DFT results

Q: What does r2SCAN meta-GGA give for Pd4Zn (Fdd2)?
A: The mean Bader atomic volume of palladium is 15.7 Å³ and the mean Bader atomic volume of zinc is 11.3 Å³.

Task: estimate the r2SCAN meta-GGA result for Ca3GaZn8 (R3m).
Answer: mean Bader atomic volume of calcium 14.0 Å³, mean Bader atomic volume of zinc 19.8 Å³ and mean Bader atomic volume of gallium 23.3 Å³